monoclinic RbCr₃Te₅ [C2/m, monoclinic] by r2SCAN+rVV10 → E_form -0.63 eV atom⁻¹
tetragonal Ta₄RhCo [P4/mcc, tetragonal], (101) surface plane, 7.8 Å film by PBEsol → γ_surf 2.90 J/m2
monoclinic ordered CuInTe₁.₅S₀.₅ [C2, monoclinic] by HSE06 + SOC → σ/τ at zero doping and T = 600 K 0.00069 ×10¹⁸ per Ω m s, σ/τ at zero doping and T = 900 K 0.021 ×10¹⁸ per Ω m s
hexagonal ordered Sc₅As₁.₅P₁.₅ [P6̄2m, hexagonal] by r2SCAN → Drude plasma frequency 2.38 eV, RMS Fermi velocity 2.40 ×10⁵ m/s, ρ_0λ product 22.9 ×10⁻¹⁶ Ω m², plasma frequency along the direction where it is lowest 2.03 eV, plasma frequency along the direction where it is highest 2.95 eV, ρ_0λ along the best axis 16.4 ×10⁻¹⁶ Ω m²